Simulation summary

HoPdSn (space group P-62m), neutral vacancy on the tin sublattice, at the Sn-rich extreme by r2SCAN meta-GGA => defect formation energy 2.4 eV
Ca2Pd4As3 (space group I-4m2), neutral Ca vacancy, Ca-rich by r2SCAN meta-GGA => defect formation energy 3.9 eV
InAl5As3Sb3 (space group P3m1), neutral aluminum-on-antimony antisite defect (site 3 of 3), 36-atom supercell, referenced to the pure elements by SevenNet-l3i5 (machine-learned potential) => defect formation energy 1.7 eV
Ga4Al4N7P (space group Cm), neutral vacancy on the nitrogen sublattice (site 4 of 7), 32-atom supercell, referenced to the pure elements by HSE06 hybrid DFT (remark: doubtful: it includes the strain energy of another functional's geometry) => defect formation energy 3.9 eV
SrPd5 (space group P6/mmm), neutral vacancy on the strontium sublattice, at the Sr-rich extreme by r2SCAN meta-GGA => defect formation energy 4.9 eV
ZrAuGa2 (space group P4/mmm), neutral vacancy on the gallium sublattice, 32-atom supercell, referenced to the pure elements by HSE06 hybrid DFT (remark: doubtful: it includes the strain energy of another functional's geometry) => defect formation energy 1.8 eV
Hf4S3Se3Te2 (space group P1), neutral tellurium-on-selenium antisite defect (site 2 of 3), 24-atom supercell, referenced to the pure elements by r2SCAN+D3(BJ) => defect formation energy 1.0 eV
Sn2Ge3Si7 (space group Pm), neutral silicon-on-tin antisite defect (next to 4 Si), 24-atom supercell, referenced to the pure elements by HSE06 hybrid DFT (remark: doubtful: it includes the strain energy of another functional's geometry) => defect formation energy -0.3 eV
RhPd8 (space group I4/mmm), neutral hydrogen in an interstitial position, 27-site supercell, μ_Rh at the Rh-rich limit by DFT (PBEsol) => defect formation energy -0.2 eV
Fe2CoPt3Ni2 (space group Pmmm), neutral cobalt-on-platinum antisite defect (next to 4 Fe, 4 Ni and 4 Pt), 32-atom supercell, referenced to the pure elements by DFT (PBEsol) => defect formation energy 0.4 eV
W2TiMoSi4 (space group Pmm2), neutral Si vacancy (next to 4 Mo, 6 Si and 2 W), 32-atom cell, from the pure elements by r2SCAN meta-GGA => defect formation energy 2.6 eV
weberite-type La3TaO7, neutral vacancy on the lanthanum sublattice, Wyckoff position 8g (0.23, 0.3, 0.25), La-rich limit by r2SCAN meta-GGA => defect formation energy 12.3 eV
ZrNi4In (space group F-43m), neutral vacancy on the indium sublattice, at the In-rich extreme by r2SCAN meta-GGA => defect formation energy 1.5 eV
Sr4CaMn2O6S2 (space group P-4m2), neutral vacancy on the sulfur sublattice, at the S-rich extreme by r2SCAN meta-GGA => defect formation energy 4.0 eV
IrCuO4 (space group I4_1md), neutral copper-on-iridium antisite defect, 24-atom supercell, referenced to the pure elements by DFT (PBEsol) => defect formation energy 2.9 eV
Cu2ScTe3 (space group C2/m), neutral vacancy on the tellurium sublattice, at the Te-rich extreme by r2SCAN+rVV10 => defect formation energy 1.8 eV
Mo4S7Te (space group P3m1), neutral vacancy on the sulfur sublattice (site 1 of 7), 36-atom supercell, referenced to the pure elements by r2SCAN+D3(BJ) => defect formation energy 3.5 eV
SrAu6Ga2 (space group C2/m), neutral gold-on-strontium antisite defect, 36-atom supercell, referenced to the pure elements by DFT (PBEsol) => defect formation energy 3.6 eV
Sc2InAl5N8 (space group Pm), neutral vacancy on the nitrogen sublattice (site 5 of 8), 32-atom supercell, referenced to the pure elements by DFT (PBEsol) => defect formation energy 2.4 eV
In6Al2P7Sb (space group R3m), neutral vacancy on the indium sublattice (site 6 of 6), 48-atom supercell, referenced to the pure elements by DFT (PBEsol) (remark: doubtful) => defect formation energy 3.7 eV
Pt3SSe3Te2 (space group Cm), neutral vacancy on the platinum sublattice (next to 5 Se and 1 Te), 27-atom supercell, referenced to the pure elements by HSE06+D3(BJ) (remark: doubtful: it includes the strain energy of another functional's geometry) => defect formation energy 2.8 eV
ZrTi2Se6, neutral vacancy on the selenium sublattice (next to 1 Ti and 2 Zr) in a sheet, 27-atom supercell, referenced to the pure elements by DFT (PBEsol) => defect formation energy 2.3 eV
TiNbW2Al12 (space group Pmmm), neutral titanium-on-aluminum antisite defect (site 4 of 6), 32-atom supercell, referenced to the pure elements by PET-OMat-S (machine-learned potential) => defect formation energy 0.3 eV
ZrTaSeTe3 (space group P3m1), neutral tantalum-on-zirconium antisite defect, 24-atom supercell, referenced to the pure elements by PET-OMAD-S (machine-learned potential) (remark: doubtful: it includes the strain energy of another functional's geometry) => defect formation energy 1.9 eV
MoIn2SbO8 (space group Cmmm), neutral vacancy on the oxygen sublattice (next to 1 Mo), 24-atom supercell, referenced to the pure elements by r2SCAN meta-GGA (remark: not the ground state) => defect formation energy 4.5 eV
TaPtSe2Te2 (space group P-3m1), neutral selenium-on-platinum antisite defect, 24-atom supercell, referenced to the pure elements by MACE-MPA-0 (machine-learned potential) (remark: doubtful: it includes the strain energy of another functional's geometry) => defect formation energy 1.9 eV
MgCd2HgTe4 (space group Pm), neutral vacancy on the tellurium sublattice (next to 1 Cd, 1 Hg and 2 Mg), 32-atom supercell, referenced to the pure elements by PBEsol+D3(BJ) (remark: doubtful: it includes the strain energy of another functional's geometry) => defect formation energy 2.5 eV
PtAgCu3 (space group I4mm), neutral hydrogen in an interstitial position, 25-atom supercell, referenced to the pure elements by r2SCAN+SOC (remark: doubtful: it includes the strain energy of another functional's geometry) => defect formation energy 0.3 eV
AuGa2 (space group Fm-3m), neutral vacancy on the gallium sublattice, at the Ga-rich extreme by r2SCAN meta-GGA => defect formation energy 0.9 eV
MgCoNi2C (space group P4/mmm), neutral cobalt-on-magnesium antisite defect, 30-atom supercell, referenced to the pure elements by MACE-MPA-0 (machine-learned potential) => defect formation energy 1.4 eV
ScGa2AlN4 (space group Cmmm), neutral vacancy on the aluminum sublattice, 32-atom supercell, referenced to the pure elements by HSE06 hybrid DFT (remark: doubtful: it includes the strain energy of another functional's geometry) => defect formation energy 10.2 eV
Cd8S3Se5 (space group P3m1), neutral vacancy on the sulfur sublattice (site 3 of 3), 48-atom supercell, referenced to the pure elements by r2SCAN meta-GGA => defect formation energy 3.2 eV